Computed values

Crystal & Symmetry & Functional & Remark & Result \\
\hline
vacancy-ordered double perovskite cesium hexachlorogermanate & - & GGA-PBEsol & - & unit cell volume 1063 Å³; number of formula units Z 4 \\
tetragonal Hf1 La1 Pd2 & P4/mmm, tetragonal & r2SCAN+SOC & - & unit cell volume 84.64 Å³; number of atoms in the cell 4 \\
monoclinic Ag1 Cd2 Ga1 O4 & C2, monoclinic & r²SCAN & - & unit cell volume (16 atoms) 240.7 Å³ \\
monoclinic Al1 Se4 W1 & C2/m, monoclinic & revTPSS & - & unit cell volume (24 atoms) 505.7 Å³ \\
cubic As1 Mn1 Mo1 & F-43m, cubic & r²SCAN & - & unit cell volume 176.4 Å³; number of atoms in the cell 12 \\
cubic Ge1 Li1 Rh2 & Fm-3m, cubic & PET-OMat-S (machine-learned potential) & - & unit cell volume (Z = 4) 206.4 Å³; volume per atom 12.90 Å³ \\
monoclinic Ga2 Li2 S1 Se3 & C2, monoclinic & SevenNet-0 (machine-learned potential) & - & unit cell volume 372.1 Å³; number of atoms in the cell 16 \\
CdCoSnSe4 & I-4 & r2SCAN0 & not the ground state & unit cell volume (Z = 2) 381.0 Å³; volume per atom 27.22 Å³ \\